Computed values

Li4Ca2MgSi2N6 (C2/m, #12) / DFT-r2SCAN (remark: without LO-TO splitting) / highest optical phonon frequency at Γ: 839 cm^-1
C6H8ClNO2 (P-1) / DFT-HSE06 / calculated VBM–CBM gap: 3.96 eV